DFT results

1. Tl₂HgBe₂F₈ (space group R3̄m): r2SCAN+rVV10 shifted to the HSE06 gap ordinary refractive index at 589 nm 1.80, refractive index n in the crystallographic c direction at λ = 589 nm 1.79